First-principles data

crystal, space group, system, theory, remark, result
(0001) trigonal Li₂ZrF₆ surface, -, "terminated by half a layer of Li over 3 F, from the bulk band edges", HSE06, -, VBM depth below vacuum 9.50 eV
amorphous Si41Al38Ca21 oxynitride with 50% N, -, -, r2SCAN+rVV10, a learned potential made the glass, harmonic cV at 500 K 0.943 J g⁻¹ K⁻¹; harmonic cV at 600 K 0.996 J g⁻¹ K⁻¹
livingstonite HgSb₄S₈, -, after r2SCAN+rVV10 structural relaxation, r2SCAN0, -, calculated minimum direct band gap 2.62 eV
AuGa, Pnma, "(100) surface, ending in Ga over 2 Au", r2SCAN, -, isotropic surface stress f (tensile positive) 1.5 N/m
Ca1 Pb4 Se5, I4/m, -, HSE06, -, "calculated direct gap Eg,dir 1.599 eV; median optical excitation energy 3.634 eV"
(1 0 0) Ag3 Cu1 surface, P4/nmm, 4.3 Å thick film, PET-OMAD-S (machine-learned potential), -, surface energy σ 1.38 J/m²
Cs1 Hg2 I4 In1, P1, -, r2SCAN+rVV10, -, per-atom electron population of the occupied Cs(5p) states 6.0; DOS-weighted average of E − E_VBM over occupied Cs 5p states -7.73 eV; per-atom electron population of the occupied Hg(5d) states 10; DOS-weighted average of E − E_VBM over occupied Hg 5d states -4.41 eV; per-atom electron population of the occupied In(5s) states 1.1; DOS-weighted average of E − E_VBM over occupied In 5s states -6.03 eV
chalcopyrite ZnSnP₂, -, Vac_Sn defect, r2SCAN with HSE06 band edges, further charges may be stable, "spectral width of the emission at room temperature (e⁻ capture, initial q = +1) 0.34 eV"
rock-salt YSe, Fm3̄m, -, r2SCAN, -, mean atoms-in-molecules (AIM) charge on Y 1.68 e; mean atoms-in-molecules (AIM) charge on Se -1.68 e
(1 1 0) Nb1 Pd1 surface, P4/mmm, 11.8 Å thick film, PBEsol+DMFT, -, max. long-lived d moment (PM state) 0.325 μB; maximum instantaneous local moment of a d shell 1.837 μB; effective mass enhancement 1.173
Co3 Ni2 Pd1 Pt2, Pmmm, -, PBEsol, -, formation energy -0.04 eV atom⁻¹
Be3 Se4 Zn1, Amm2, -, "HSE06 with spin-orbit coupling where it matters, averaged at 300 K, over all directions", -, average effective mass of holes with the HSE06 hybrid functional 0.49 m_e
Ge3 Mg1 Zn2, Cmmm, -, r2SCAN, without LO-TO splitting, highest Γ-point phonon frequency 218 1/cm
MnTa2F12, P-1, "sheet, 1 layer", r2SCAN+rVV10, -, cleavage energy Ecl 0.28 J/m²
Ba3 Mo1 O6, P2₁/c, -, r2SCAN, -, NN Mo–O separation 1.93 Å; NN Ba–O separation 2.58 Å
fcc Ag(110) on tetragonal LaCuOS(102), -, -, r2SCAN+rVV10, this method failed a lab check: work of separation, work of separation 0.974 J/m²